Calculated properties

Calculations on Ti2RhIr (P4/mmm) with r²SCAN yield an E$_{hull}$ of 26 meV/atom, an atomization energy per atom of 6.35 eV atom⁻¹, a DOS at E$_F$ of 0.97 per eV per atom, a band-structure Sommerfeld coefficient γ$_{band}$ of 9.12 mJ/(mol K²), a D$_{calc}$ of 10.97 g/cm^3 and an E$_{form}$ (SOC) of -0.866 eV atom⁻¹.
Calculations on Sc2Nb2AlC3 (P63/mmc) (element: Al) with r2SCAN, harmonic, at constant volume yield a molar heat capacity at constant volume at 298 K (harmonic, r²SCAN) of 153.6 J/(mol K).
With r²SCAN, we obtain for AuSn$_4$ alloyed with Pd at 1 of 4 Au positions and In at 2 of 16 Sn positions a volume change on formation from the elements of -1.17 %, an enthalpy of formation from the elements of -0.1335 eV/atom and an E(compound) − E(competing phases) of 0.0277 eV/atom.
Calculations on Sr$_2$Rh$_2$Cu (Immm) with r²SCAN yield an E$_{hull}$ of 20 meV/atom, an atomization energy per atom of 3.89 eV atom⁻¹, a DOS at E$_F$ of 0.43 per eV per atom, a band-structure Sommerfeld coefficient γ$_{band}$ of 5.10 mJ/(mol K²) and a D$_{calc}$ of 6.66 g/cm^3.
With PBEsol+DMFT, we obtain for GdNiSn4Ge2 (R-3m) a Sommerfeld parameter γ of 5.768 mJ/(mol K²).
With r2SCAN+rVV10, we obtain for CuSn3As4 (Pmn21) an E$_{hull}$ of 68 meV/atom, an atomization energy per atom of 3.37 eV atom⁻¹, a DOS at E$_F$ of 0.28 per eV per atom, a band-structure Sommerfeld coefficient γ$_{band}$ of 5.36 mJ/(mol K²), a D$_{calc}$ of 5.69 g/cm^3 and an E$_{form}$ (SOC) of -0.023 eV atom⁻¹.
Calculations on RuRhCo$_4$ (C2/m) with PBEsol+DMFT yield a Sommerfeld parameter γ of 135.66 mJ/(mol K²).
With r²SCAN, we obtain for CaAgAuSn (F$\bar{4}$3m) an E$_{hull}$ of 137 meV/atom, an atomization energy per atom of 3.37 eV atom⁻¹, a DOS at E$_F$ of 0.26 per eV per atom, a band-structure Sommerfeld coefficient γ$_{band}$ of 2.48 mJ/(mol K²), a D$_{calc}$ of 8.98 g/cm^3 and an E$_{form}$ (SOC) of -0.462 eV atom⁻¹.
With r2SCAN+rVV10, harmonic, we obtain for LiYPtSn (F$\bar{4}$3m) a maximum phonon frequency (r2SCAN) of 349 1/cm, a harmonic vibrational entropy at 298 K from r2SCAN of 136.8 J/(mol K), a max. imag. phonon freq. (r2SCAN, listed as negative, 0 if none) of 0 1/cm, a 1D u$_{rms}$(Sn) at 0 K (r2SCAN) of 0.0349 Å, a r2SCAN Sn-projected mean phonon frequency ⟨ω⟩ of 128 1/cm and a r²SCAN average force constant of tin of 125 N/m.
Calculations on SrCuSeF (P4/nmm) with r²SCAN yield a C$_V$,m at 50 K of 36.0 J/(mol K), a C$_V$,m at 100 K of 67.2 J/(mol K), a C$_V$,m at 200 K of 88.4 J/(mol K), a C$_V$,m at 298 K of 94.4 J/(mol K), a C$_V$,m at 600 K of 98.4 J/(mol K) and a C$_V$,m at 1000 K of 99.2 J/(mol K).
Measurements on Pd3Ag2S (P4132) find a density of 9.9 g/cm³ (coldwellite, calculated from X-ray cell). Calculations on Pd3Ag2S (P4132) with r²SCAN yield an E$_{hull}$ of 0.0 meV/atom, an atomization energy per atom of 3.73 eV atom⁻¹, a DOS at E$_F$ of 0.39 per eV per atom, a band-structure Sommerfeld coefficient γ$_{band}$ of 5.58 mJ/(mol K²) and a D$_{calc}$ of 9.75 g/cm^3.
Calculations on Co$_2$Zn$_3$ (I4/mmm) (double counting: fixed, bands: r2scan, kelvin: 600) with r2SCAN+DMFT at 600 K with a fixed double counting yield a minimum of the magnetic-ion character at the VBM and at the CBM (DMFT, 0 if gapless or if the gap is set by a wide band) of 0.00 % and an electronic heat capacity coefficient by DMFT of 23.5 mJ/(mol K²).
Calculations on MnGaSn (I4/mmm) with r²SCAN yield an E$_{hull}$ of 77 meV/atom, an atomization energy per atom of 3.19 eV atom⁻¹, a DOS at E$_F$ of 0.45 per eV per atom, a band-structure Sommerfeld coefficient γ$_{band}$ of 3.15 mJ/(mol K²), a D$_{calc}$ of 7.13 g/cm^3 and an E$_{form}$ (SOC) of -0.079 eV atom⁻¹.
Calculations on K$_4$BeP$_2$ (R$\bar{3}$m) with r2SCAN+rVV10 yield a S$_{vib}$(50 K) of 37.8 J/(mol K), a S$_{vib}$(100 K) of 102.9 J/(mol K), a S$_{vib}$(200 K) of 196.0 J/(mol K), a S$_{vib}$(298 K) of 257.6 J/(mol K), a S$_{vib}$(600 K) of 373.1 J/(mol K) and a S$_{vib}$(1000 K) of 460.6 J/(mol K).
With r²SCAN, we obtain for ZnMn2S4 (Fd-3m) a C$_V$,m at 50 K of 36.4 J/(mol K), a C$_V$,m at 100 K of 93.8 J/(mol K), a C$_V$,m at 200 K of 144.9 J/(mol K), a C$_V$,m at 298 K of 159.6 J/(mol K), a C$_V$,m at 600 K of 170.8 J/(mol K) and a C$_V$,m at 1000 K of 172.9 J/(mol K).
Calculations on BaSb3 (C2/m) with r2SCAN+rVV10 yield a C$_V$,m at 50 K of 56.4 J/(mol K), a C$_V$,m at 100 K of 83.6 J/(mol K), a C$_V$,m at 200 K of 95.2 J/(mol K), a C$_V$,m at 298 K of 97.6 J/(mol K), a C$_V$,m at 600 K of 99.2 J/(mol K) and a C$_V$,m at 1000 K of 99.6 J/(mol K).